Simulation summary

crystal; symmetry; theory; result
BaIr2Ga2; Fddd, no. 70; r²SCAN; total DOS at the Fermi energy calculated with SOC 0.06 per eV per atom
Sc5ZrPt6; Immm, no. 71; r²SCAN; "total DOS at the Fermi energy calculated with SOC 0.65 per eV per atom; cohesive energy E_c including the spin-orbit interaction 5.94 eV per atom"
Th3NH5; C2/c, no. 15; r²SCAN; total DOS at the Fermi energy calculated with SOC 0.28 per eV per atom
Pd5Cu2Au; I4/mmm; r²SCAN; total DOS at the Fermi energy calculated with SOC 0.79 per eV per atom